r²SCAN gives CrRh2Al8 (Immm) a formation energy of -0.54 eV atom⁻¹.
GGA-PBEsol gives Sc3NbCo4 (P4/mmm) a formation energy of -0.29 eV atom⁻¹.
r²SCAN predicts that Sc4Zr3Ta4C8 (C2/m) has a formation energy of -0.71 eV atom⁻¹.
LDA predicts that C10H8BI2N2 (P-1) has a formation energy of -0.19 eV atom⁻¹.
r2SCAN+rVV10 gives CuZnCl3 (C2/m) a formation energy of -1.05 eV atom⁻¹.
PET-OMat-S (machine-learned potential) gives ordered MgSe0.125Te0.875 (P3m1) a formation energy of -0.92 eV atom⁻¹.
r²SCAN gives Na2HfSeS2 (C2/m) a formation energy of -1.65 eV atom⁻¹.
LDA gives Ga2AlAs3 (C222_1) a formation energy of -0.39 eV atom⁻¹.
r²SCAN gives BaMoO4 (I4_1/amd) a formation energy of -2.73 eV atom⁻¹. Experiment gives BaMoO4 (I41/a) a formation enthalpy of -370 kcal/mol (298 K).
r²SCAN predicts that Ba4Pb3BiO12 (P2/m) has a formation energy of -1.95 eV atom⁻¹.
r²SCAN predicts that ErVO4 (I41/a) has a formation energy of -3.30 eV atom⁻¹.
TM gives WPt5 (P4/mmm) a formation energy of -0.14 eV atom⁻¹.
r²SCAN gives Ti3RuC (P4/mmm) a formation energy of -0.74 eV atom⁻¹.
GGA-PBEsol predicts that CaBiSeS (R3m) has a formation energy of -0.97 eV atom⁻¹.
r²SCAN predicts that TaV2Ir (P4_2/mmc) has a formation energy of -0.47 eV atom⁻¹.
r²SCAN predicts that chalcopyrite CdSiAs2 (remark: doubtful: two programs disagree under PBEsol) has a formation energy of -0.20 eV atom⁻¹. In experiments on it, the formation enthalpy is -74.5 kJ/mol, or -0.193 eV/atom.
r²SCAN gives CaMg6In6 (Immm) a formation energy of -0.20 eV atom⁻¹.
vdW-DF2 predicts that fluorite-type PrH2 has a formation energy of -0.67 eV atom⁻¹. Measurements on it find a formation enthalpy of -47.4 kcal/mol (298 K).
BEEF-vdW gives CaLaPt (Cmcm) a formation energy of -0.78 eV atom⁻¹.
r²SCAN gives ordered Mg0.5Hg0.5Se (I-42d) a formation energy of -0.85 eV atom⁻¹.
GGA-PBEsol gives LiNiBr4 (I-4) a formation energy of -0.72 eV atom⁻¹.
r2SCAN+rVV10 predicts that KP2HS6 (C2/c) has a formation energy of -0.45 eV atom⁻¹.
HSE06+D3 predicts that LaCuOTe (P4/nmm) has a formation energy of -2.12 eV atom⁻¹.
r2SCAN+rVV10 predicts that RbYSnCl6 (P312) has a formation energy of -2.11 eV atom⁻¹.
r²SCAN predicts that Hf5O2 (C2/c) has a formation energy of -1.67 eV atom⁻¹.
PET-OMAD-S (machine-learned potential) gives Pt3AgCd2 (P4/mmm) a formation energy of -0.19 eV atom⁻¹.
GGA-PBEsol predicts that HfNbV2C4 (Cmmm) has a formation energy of -0.55 eV atom⁻¹.
HSE predicts that Cs3Co2F9 (C2/c) has a formation energy of -2.60 eV atom⁻¹.
MACE-MPA-0 (machine-learned potential) gives Mg3Hg2Se5 (I-4m2) a formation energy of -0.83 eV atom⁻¹.
r2SCAN+U gives TlNpBr5 (C2/c) a formation energy of -1.42 eV atom⁻¹.
GGA-PBEsol predicts that ordered Si0.25Ge0.75 (R-3m) has a formation energy of 0.01 eV atom⁻¹.
r2SCAN+rVV10 gives Na3Tm3TeSe8 (R-3m) a formation energy of -1.58 eV atom⁻¹.